[r²SCAN+rVV10 and r²SCAN] pharmacolite (CaHAsO4·2H2O) (remark: signs depend on the cell's orientation): piezoelectric coefficient e11 = 0.09 C/m², piezoelectric coefficient e12 = -0.02 C/m², piezoelectric coefficient e13 = 0.03 C/m², piezoelectric coefficient e15 = 0.06 C/m², piezoelectric coefficient e24 = -0.01 C/m², piezoelectric coefficient e26 = 0.00 C/m²
[r²SCAN+rVV10 and r²SCAN] LaGaSe2 (Pm) (remark: signs depend on the cell's orientation): piezoelectric coefficient e31 = -0.17 C/m², piezoelectric coefficient e32 = -0.11 C/m², piezoelectric coefficient e33 = 0.38 C/m², piezoelectric coefficient e35 = -0.03 C/m²